DFT results

compound; space group; method; result
Be3CdSeTe3; R3m; DFT-r2SCAN; unit cell volume (hexagonal axes, 24 atoms) 577.7 Å³
RuMnP; Amm2, orthorhombic; DFT-r2SCAN; unit cell volume (18 atoms) 229.3 Å³
In3PAs2; P3m1; PET-OMAD-S (machine-learned potential); "unit cell volume (Z = 1) 163.6 Å³; volume per atom 27.27 Å³"
simple cubic Bi; Pm-3m, cubic; DFT-PBEsol; "unit cell volume 33.52 Å³; number of atoms in the cell 1; volume per atom 33.52 Å³"